## Pd2CuCd (Fm-3m)
r²SCAN results
conventional cell volume (16 atoms): 241.6 Å³

## laffittite (AgHgAsS₃)
PET-OMat-S (machine-learned potential) results
unit cell volume: 566.7 Å³
number of atoms in the cell: 24

## Ti₂MoAl (Fm3̄m)
GGA-PBEsol results
cell volume V: 248.4 Å³
number of formula units Z: 4
volume per atom: 15.53 Å³

## AgGaTe₂ (P4̄m2)
PET-OMAD-S (machine-learned potential) results
unit cell volume (Z = 1): 120.4 Å³
volume per atom: 30.11 Å³

## Sc3Ga3AlN7 (Cm)
PET-MAD-S 1.6 (machine-learned potential) results
volume of the conventional unit cell: 283.7 Å³
number of formula units Z: 2

## SrZnP (C2/m)
LDA results
cell volume (Z = 4): 264.8 Å³

## AuNiP (P4/nmm)
vdW-DF3-opt1 results
conventional cell volume: 85.61 Å³
number of atoms in the cell: 6

## KAgI₂ (Cmc2₁)
r2SCAN+rVV10 results
cell volume: 590.6 Å³
number of formula units Z: 4

## Mg₂Zn₅O₇ (Cm)
SevenNet-0 (machine-learned potential) results
unit-cell volume: 346.7 Å³
number of atoms in the cell: 28

## LuBiV₂O₈ (I4̄)
MACE-MPA-0+D3(BJ) (machine-learned potential) results
cell volume V (24 atoms): 292.9 Å³

## Mg₄Rh₂IrAu (R3̄m)
GGA-PBEsol results
cell volume V (hexagonal axes, 24 atoms): 361.9 Å³
volume per atom: 15.08 Å³

## YSc₂N₃ (P4/mmm)
LDA results
unit cell volume (Z = 2): 144.0 Å³

## IrCo₂NiGe₄ (Pm)
LDA results
cell volume (8 atoms): 107.0 Å³

## Ti₃O₃N₂ (Cmcm)
r²SCAN results
unit cell volume: 365.4 Å³
number of formula units Z: 4
volume per atom: 11.42 Å³

## LaI₃ (Cmcm)
r2SCAN+rVV10 results
volume of the conventional unit cell (16 atoms): 625.0 Å³

## Sr₂HfTiO₆ (P4/m)
GGA-PBE results
conventional cell volume: 131.2 Å³
number of formula units Z: 1
volume per atom: 13.12 Å³

## La4SbP2S (P2/m)
HSE06 results
unit-cell volume: 230.3 Å³
number of atoms in the cell: 8

## Al4As3Sb (Cm)
GGA-PBEsol results
unit cell volume: 390.7 Å³
number of formula units Z: 2

## Sc₂MoO₆ (I4̄2m)
PET-OMat-S (machine-learned potential) results
unit cell volume: 223.4 Å³
number of atoms in the cell: 18
volume per atom: 12.41 Å³

## Na₃AuI₂ (I4/mmm)
r²SCAN results
cell volume: 378.0 Å³
number of formula units Z: 2

## Cs₂Na₂HfS₄ (C222)
HSE06 results
unit cell volume (Z = 2): 627.9 Å³

## Na₂Pt₂P₂SO₇ (Cm)
GGA-PBEsol results
conventional cell volume: 449.6 Å³
number of formula units Z: 2

## InGa₃Sb₄ (I4̄2m)
r2SCAN+rVV10 results
volume of the conventional unit cell: 478.1 Å³
number of atoms in the cell: 16

## tetragonal KHF₂
HSE06 results
unit cell volume (16 atoms): 221.0 Å³